crystal, space group, method, result
Cu4Au, I4/m, r2SCAN, E_above_hull 10 meV/atom; atomization energy per atom 3.82 eV atom⁻¹; N(E_F) 0.28 per eV per atom; γ_bare 3.25 mJ/(mol K²); theoretical density 11.76 g cm⁻³; formation energy per atom including spin-orbit coupling -0.033 eV atom⁻¹
V₂Fe₃Zn, P4/mmm, r2SCAN, E_above_hull 113 meV/atom; atomization energy per atom 4.15 eV atom⁻¹; N(E_F) 0.65 per eV per atom; γ_bare 9.24 mJ/(mol K²); theoretical density 7.44 g cm⁻³